First-principles data

cubic AlCoMn2 (space group F-43m, cubic) by PBEsol+DMFT → largest long-lived d-shell local moment in the paramagnetic state 3.161 μB, maximum equal-time d-shell moment 3.418 μB
triclinic FeAsO4 (space group P-1, triclinic), V_O^{0} (site 2 of 4), supercell size: 36 atoms by PBEsol+DMFT → largest long-lived d-shell local moment in the paramagnetic state 4.726 μB, maximum equal-time d-shell moment 4.752 μB
epsilon-TiO, biaxially strained by -0.75% in the (0001) plane by PBEsol+DMFT → largest long-lived d-shell local moment in the paramagnetic state 0.051 μB, maximum equal-time d-shell moment 1.474 μB, quasiparticle mass renormalization 1.210
rhombohedral CoBaC2O6 (space group R-3m, rhombohedral) by PBEsol+DMFT → largest long-lived d-shell local moment in the paramagnetic state 2.856 μB, maximum equal-time d-shell moment 2.881 μB
IrNi5 (space group P-62m), -1.5% biaxial strain in the (0001) plane by PBEsol+DMFT → largest long-lived d-shell local moment in the paramagnetic state 0.271 μB, maximum equal-time d-shell moment 1.060 μB, quasiparticle mass renormalization 1.717
tetragonal Al3Cr (space group I4/mmm, tetragonal), +2% uniaxial deformation along [001], cell otherwise fixed by PBEsol+DMFT (remark: not the ground state) → largest long-lived d-shell local moment in the paramagnetic state 2.096 μB, maximum equal-time d-shell moment 2.731 μB
orthorhombic SnTi3 (space group Cmcm, orthorhombic) by PBEsol+DMFT → largest long-lived d-shell local moment in the paramagnetic state 0.257 μB, maximum equal-time d-shell moment 1.693 μB, quasiparticle mass renormalization 1.302
orthorhombic MoHfSi (space group Pnma, orthorhombic) by PBEsol+DMFT → largest long-lived d-shell local moment in the paramagnetic state 0.046 μB, maximum equal-time d-shell moment 1.723 μB, quasiparticle mass renormalization 1.062
monoclinic Pt3CrSe8 (space group C2/m, monoclinic) by PBEsol+DMFT → largest long-lived d-shell local moment in the paramagnetic state 3.194 μB, maximum equal-time d-shell moment 3.424 μB
HfNb2VN4 (space group P3m1) by PBEsol+DMFT → largest long-lived d-shell local moment in the paramagnetic state 0.191 μB, maximum equal-time d-shell moment 1.732 μB
NbSe2Cl2, sheet by PBEsol+DMFT → largest long-lived d-shell local moment in the paramagnetic state 0.000 μB, maximum equal-time d-shell moment 1.579 μB
MnSn4Te5 (space group I4), (110) surface, 20.7 Å film by PBEsol+DMFT (remark: not the ground state) → largest long-lived d-shell local moment in the paramagnetic state 4.818 μB, maximum equal-time d-shell moment 4.838 μB
rhombohedral NiInF6 (space group R-3, rhombohedral), +3% [0001] uniaxial strain by PBEsol+DMFT → largest long-lived d-shell local moment in the paramagnetic state 2.814 μB, maximum equal-time d-shell moment 2.843 μB
monoclinic Au5V (space group P2/m, monoclinic) by PBEsol+DMFT → largest long-lived d-shell local moment in the paramagnetic state 3.153 μB, maximum equal-time d-shell moment 3.353 μB
orthorhombic MoWVGe6 (space group Fmm2, orthorhombic) by PBEsol+DMFT → largest long-lived d-shell local moment in the paramagnetic state 0.315 μB, maximum equal-time d-shell moment 1.870 μB, quasiparticle mass renormalization 1.197
rhombohedral Ti5Si (space group R32, rhombohedral), 2.5 GPa by PBEsol+DMFT → largest long-lived d-shell local moment in the paramagnetic state 0.184 μB, maximum equal-time d-shell moment 1.666 μB, quasiparticle mass renormalization 1.200
orthorhombic Al4CoRhPt2 (space group Cmmm, orthorhombic) by PBEsol+DMFT → largest long-lived d-shell local moment in the paramagnetic state 0.218 μB, maximum equal-time d-shell moment 1.364 μB, quasiparticle mass renormalization 1.212
Cu4NiSi2S7 (space group C2), at 1.5 GPa by PBEsol+DMFT → largest long-lived d-shell local moment in the paramagnetic state 0.768 μB, maximum equal-time d-shell moment 1.068 μB